DFT results

formula  symmetry  system  functional  result  measured
B20 MnSi  P213  double counting: fixed, bands: pbesol, kelvin: 300  PBEsol+DMFT at 300 K with a fixed double counting, paramagnetic  paramagnet's gap by DMFT 0.0 eV; mass enhancement by DMFT 2.30; electronic heat capacity coefficient γ by DMFT, per formula unit 15.1 mJ/(mol K²); paramagnet's largest lasting local moment along one axis by DMFT 0.60 μB; largest instantaneous local moment along one axis by DMFT 2.03 μB  band gap 0 eV (a metal, no gap), Sommerfeld coefficient 36.4 mJ/(mol K²) (heat capacity)
HfS  P63/mmc  -  DFT (r2SCAN)  energy above hull 144 meV/atom; cohesive energy 6.20 eV/atom; states at Fermi level 0.33 per eV per atom; unenhanced Sommerfeld coefficient 1.54 mJ/(mol K²); density 10.31 g/cm³; formation energy with spin-orbit coupling -1.542 eV/atom  -
cobalt monoselenide (CoSe)  P6_3/mmc, No. 194  -  DFT-PBEsol  lowest optical phonon at the zone centre (negative if imaginary) 94.28 cm⁻¹; mean linear thermal expansion coefficient at 300 K 14.12 10⁻⁶/K; thermal expansion coefficient across the c axis at 300 K 17.70 10⁻⁶/K; mean Grüneisen parameter at 300 K 2.288; heat capacity at constant pressure at 300 K 49.94 J/(mol K); entropy at 298.15 K 68.44 J/(mol K)  -
WMnIr2  P4/mmm, No. 123  -  DFT (r2SCAN)  energy above hull 122 meV/atom; cohesive energy 6.63 eV/atom; states at Fermi level 0.57 per eV per atom; unenhanced Sommerfeld coefficient 5.32 mJ/(mol K²); density 18.39 g/cm³; formation energy with spin-orbit coupling -0.264 eV/atom  -